{"compound": "NdAuIn", "space_group": "P-62m", "method": "DFT (r2SCAN)", "remark": "4f levels left out", "energy above the convex hull [meV per atom]": 0.0, "N(EF) [per eV per atom]": 0.44, "bare electronic specific heat coefficient γ [mJ/(mol K²)]": 3.12, "volumetric mass density [g cm⁻³]": 10.38, "SOC-corrected formation energy [eV per atom]": -0.857}
{"compound": "CeY2Pb7", "space_group": "Cmmm", "method": "DFT (r2SCAN)", "energy above the convex hull [meV per atom]": 0.0, "cohesion energy [eV per atom]": 3.69, "N(EF) [per eV per atom]": 0.56, "bare electronic specific heat coefficient γ [mJ/(mol K²)]": 13.3, "volumetric mass density [g cm⁻³]": 10.19, "SOC-corrected formation energy [eV per atom]": -0.523}
{"compound": "La2CuZn16", "space_group": "R3m", "method": "DFT (r2SCAN)", "energy above the convex hull [meV per atom]": 18, "cohesion energy [eV per atom]": 2.14, "N(EF) [per eV per atom]": 0.31, "bare electronic specific heat coefficient γ [mJ/(mol K²)]": 13.7, "volumetric mass density [g cm⁻³]": 7.51}
{"compound": "MgWNi6", "space_group": "P4/mmm", "method": "DFT (r2SCAN)", "energy above the convex hull [meV per atom]": 6, "cohesion energy [eV per atom]": 4.79, "N(EF) [per eV per atom]": 0.17, "bare electronic specific heat coefficient γ [mJ/(mol K²)]": 3.20, "volumetric mass density [g cm⁻³]": 10.01, "SOC-corrected formation energy [eV per atom]": -0.092}
{"compound": "LaHf4N6", "space_group": "Cmcm", "method": "DFT (r2SCAN)", "energy above the convex hull [meV per atom]": 0.0, "cohesion energy [eV per atom]": 7.20, "N(EF) [per eV per atom]": 0.10, "bare electronic specific heat coefficient γ [mJ/(mol K²)]": 2.6, "volumetric mass density [g cm⁻³]": 10.96, "SOC-corrected formation energy [eV per atom]": -1.916}
{"compound": "Pd7ZnBi2As2", "space_group": "C2/m", "method": "DFT (r2SCAN)", "energy above the convex hull [meV per atom]": 86, "cohesion energy [eV per atom]": 3.67, "N(EF) [per eV per atom]": 0.41, "bare electronic specific heat coefficient γ [mJ/(mol K²)]": 11.6, "volumetric mass density [g cm⁻³]": 10.17, "SOC-corrected formation energy [eV per atom]": -0.288}
{"compound": "CaTi4S8", "space_group": "R-3m", "method": "DFT (r2SCAN)", "energy above the convex hull [meV per atom]": 56, "cohesion energy [eV per atom]": 5.07, "N(EF) [per eV per atom]": 0.36, "bare electronic specific heat coefficient γ [mJ/(mol K²)]": 11.0, "volumetric mass density [g cm⁻³]": 3.09}
{"compound": "TiCoGe", "space_group": "P-62m", "method": "DFT (r2SCAN)", "energy above the convex hull [meV per atom]": 0.0, "cohesion energy [eV per atom]": 5.00, "N(EF) [per eV per atom]": 0.29, "bare electronic specific heat coefficient γ [mJ/(mol K²)]": 2.07, "volumetric mass density [g cm⁻³]": 7.27}
{"compound": "V2Pd8As", "space_group": "Immm", "method": "DFT (r2SCAN)", "energy above the convex hull [meV per atom]": 58, "cohesion energy [eV per atom]": 4.35, "N(EF) [per eV per atom]": 0.61, "bare electronic specific heat coefficient γ [mJ/(mol K²)]": 15.8, "volumetric mass density [g cm⁻³]": 10.18}
{"compound": "CaLaPd2Pt6B2", "space_group": "P6/mmm", "method": "DFT (r2SCAN)", "energy above the convex hull [meV per atom]": 33, "cohesion energy [eV per atom]": 5.83, "N(EF) [per eV per atom]": 0.32, "bare electronic specific heat coefficient γ [mJ/(mol K²)]": 8.9, "volumetric mass density [g cm⁻³]": 13.22, "SOC-corrected formation energy [eV per atom]": -0.747}
{"compound": "Ca3Y2TaN6", "space_group": "C2/m", "method": "DFT (r2SCAN)", "energy above the convex hull [meV per atom]": 76, "cohesion energy [eV per atom]": 5.74, "N(EF) [per eV per atom]": 0.56, "bare electronic specific heat coefficient γ [mJ/(mol K²)]": 16.0, "volumetric mass density [g cm⁻³]": 5.61, "SOC-corrected formation energy [eV per atom]": -1.471}
{"compound": "Ag2MnO2(PO4)", "space_group": "C2/m", "method": "r²SCAN+U", "energy above the convex hull [meV per atom]": 90, "N(EF) [per eV per atom]": 0.19, "bare electronic specific heat coefficient γ [mJ/(mol K²)]": 4.5, "volumetric mass density [g cm⁻³]": 5.51}
{"compound": "CoRh2Ir2", "space_group": "Immm", "method": "DFT (r2SCAN)", "energy above the convex hull [meV per atom]": 43, "cohesion energy [eV per atom]": 5.96, "N(EF) [per eV per atom]": 1.10, "bare electronic specific heat coefficient γ [mJ/(mol K²)]": 13.00, "volumetric mass density [g cm⁻³]": 16.07, "SOC-corrected formation energy [eV per atom]": 0.004}
{"compound": "BaTe5", "space_group": "Cmmm", "method": "r²SCAN+rVV10", "energy above the convex hull [meV per atom]": 112, "cohesion energy [eV per atom]": 3.07, "N(EF) [per eV per atom]": 0.48, "bare electronic specific heat coefficient γ [mJ/(mol K²)]": 6.72, "volumetric mass density [g cm⁻³]": 6.43, "SOC-corrected formation energy [eV per atom]": -0.610}
{"compound": "Tl3Cu2SnBr9", "space_group": "P-3m1", "method": "r²SCAN+rVV10", "energy above the convex hull [meV per atom]": 43, "cohesion energy [eV per atom]": 2.86, "N(EF) [per eV per atom]": 0.22, "bare electronic specific heat coefficient γ [mJ/(mol K²)]": 7.8, "volumetric mass density [g cm⁻³]": 6.15, "SOC-corrected formation energy [eV per atom]": -0.678}
{"compound": "ScZrRuCu", "space_group": "P4mm", "method": "DFT (r2SCAN)", "energy above the convex hull [meV per atom]": 48, "cohesion energy [eV per atom]": 5.42, "N(EF) [per eV per atom]": 0.68, "bare electronic specific heat coefficient γ [mJ/(mol K²)]": 6.40, "volumetric mass density [g cm⁻³]": 7.30}